According to DFT-r2SCAN, tetragonal YSc2Al2N5 (I4/mmm) has a volume of the conventional unit cell of 223.5 Å³ and a number of atoms in the cell of 20.
According to DFT-PBE, B2 YCu has a unit-cell volume (2 atoms) of 42.23 Å³ and a volume per atom of 21.11 Å³.
At the rev-vdW-DF2 level, monoclinic Rb2AuCuSe2 (C2/m) shows a unit-cell volume (Z = 2) of 413.8 Å³.
At the PET-OMat-S (machine-learned potential) level, monoclinic NbTi3O8 (C2/m) shows a unit cell volume of 267.1 Å³ and a number of atoms in the cell of 24.
According to DFT-PBEsol, tetragonal Ti2Zn5Ir (I4/mmm) has a unit-cell volume of 227.1 Å³ and a number of atoms in the cell of 16.
According to revPBE, cubic LiCdIn2 (F-43m) has a unit cell volume (16 atoms) of 389.2 Å³.
According to SevenNet-0+D3(BJ) (machine-learned potential), trigonal Sn5SiGe6 (P3m1) has a conventional cell volume of 328.8 Å³ and a number of formula units Z of 1.
At the PET-OMat-S (machine-learned potential) level, CsNpAgS3 (Cmcm) shows a unit cell volume of 675.7 Å³ and a number of atoms in the cell of 24.
According to MACE-MPA-0 (machine-learned potential), K5AgS3 (P-62m) has a volume of the conventional unit cell of 298.2 Å³ and a number of atoms in the cell of 9.
At the DFT-HSE06 level, tetragonal Ti2Hg (I4/mmm) shows a cell volume of 108.2 Å³ and a number of formula units Z of 2.
At the DFT-HSE06 level, orthorhombic Fe2CoNiGe8 (Immm) (remark: doubtful) shows a volume of the conventional unit cell (Z = 2) of 404.2 Å³.
According to DFT-r2SCAN, MoInO4 (I41md) has a cell volume (24 atoms) of 289.8 Å³.
At the DFT-PBE level, trigonal NbVC (P3m1) shows a conventional cell volume of 37.80 Å³ and a number of atoms in the cell of 3.
At the SOGGA level, orthorhombic WAlSe3S (Amm2) shows a unit-cell volume (Z = 2) of 249.7 Å³.
At the SevenNet-l3i5 (machine-learned potential) level, rhombohedral HfNbCSi (R3m) shows a unit cell volume (hexagonal axes) of 178.5 Å³, a number of atoms in the cell of 12 and a volume per atom of 14.87 Å³.
According to SevenNet-l3i5 (machine-learned potential), orthorhombic In3Al2NP4 (Imm2) has a unit cell volume (Z = 2) of 429.0 Å³.
According to DFT-r2SCAN, monoclinic ZnTeO4 (P2/c) has a volume of the unit cell (12 atoms) of 133.7 Å³.
At the r2SCAN+rVV10 level, monoclinic RbBeSnCl5 (C2/c) shows a unit-cell volume of 913.0 Å³, a number of atoms in the cell of 32 and a volume per atom of 28.53 Å³.
According to DFT-r2SCAN, tetragonal Hf2TiC3 (I4/mmm) has a volume of the unit cell (Z = 2) of 141.4 Å³ and a volume per atom of 11.79 Å³.
According to DFT-PBEsol, monoclinic Hf3Zr3SiC2N3 (Cm) has a unit cell volume (24 atoms) of 313.6 Å³ and a volume per atom of 13.07 Å³.
At the DFT-PBEsol level, Y3NiPtAg3 (P-62c) shows a cell volume V of 326.5 Å³, a number of atoms in the cell of 16 and a volume per atom of 20.40 Å³.
According to PET-OMAD-S (machine-learned potential), CsCl-type RhIn (Pm-3m) has a conventional cell volume (2 atoms) of 32.41 Å³.
At the r2SCAN+rVV10 level, B1 LaSb shows a unit cell volume (Z = 4) of 278.6 Å³ and a volume per atom of 34.83 Å³.
According to DFT-PBEsol, face-centered cubic Ta has a unit cell volume (4 atoms) of 72.93 Å³.
At the DFT-PBEsol level, monoclinic Ti3V2N4 (C2/m) shows a cell volume V (18 atoms) of 176.4 Å³.
According to DFT-r2SCAN, rhombohedral Lu16Bi15MoO48 (R3) has a unit cell volume (hexagonal axes, 240 atoms) of 3581 Å³ and a volume per atom of 14.92 Å³.
At the optPBE-vdW level, rhombohedral KHBr2 (R-3m) shows a cell volume V (hexagonal axes, 12 atoms) of 436.7 Å³.
According to MACE-MPA-0 (machine-learned potential), γ-CuTi-type ZrAg (remark: doubtful: it relaxed to a cell whose proportions differ from the given one's by over 8%) has a unit cell volume (4 atoms) of 80.39 Å³.
According to DFT-PBEsol, rhombohedral Ba2CaAu (R3m) has a cell volume V (hexagonal axes, 12 atoms) of 534.5 Å³.
According to DFT-r2SCAN, Fe3Co4 (I4/mmm) has a volume of the unit cell (14 atoms) of 158.5 Å³ and a volume per atom of 11.32 Å³.
According to rev-vdW-DF2, NbMo2S5Se (Cm) has a cell volume (18 atoms) of 333.6 Å³ and a volume per atom of 18.53 Å³.
At the HSE06+D3 level, MgGa2Te4 (R-3m) shows a cell volume (hexagonal axes, 21 atoms) of 611.1 Å³.